r2SCAN+rVV10 predicts that Ca2Zn2Bi3 (C2/m) has an energy above hull of 40 meV/atom, a cohesive energy of 2.74 eV/atom, a states at Fermi level of 0.019 per eV per atom, an unenhanced Sommerfeld coefficient of 0.28 mJ/(mol K²), a density of 7.19 g/cm³ and a formation energy with spin-orbit coupling of -0.516 eV/atom. r²SCAN predicts that TiMn2Pt (P4/mmm) has an energy above hull of 0.0 meV/atom, a cohesive energy of 4.77 eV/atom, a states at Fermi level of 0.48 per eV per atom, an unenhanced Sommerfeld coefficient of 4.56 mJ/(mol K²), a density of 9.91 g/cm³ and a formation energy with spin-orbit coupling of -0.557 eV/atom. r²SCAN predicts that NiRh4Pt7 (P-3m1) has an energy above hull of 33 meV/atom, a cohesive energy of 5.53 eV/atom, a states at Fermi level of 1.41 per eV per atom, an unenhanced Sommerfeld coefficient of 39.8 mJ/(mol K²), a density of 17.49 g/cm³ and a formation energy with spin-orbit coupling of -0.020 eV/atom. r²SCAN predicts that LaRhAl4 (Pmma) has an energy above hull of 22 meV/atom, a cohesive energy of 4.69 eV/atom, a states at Fermi level of 0.22 per eV per atom, an unenhanced Sommerfeld coefficient of 3.12 mJ/(mol K²) and a density of 5.06 g/cm³.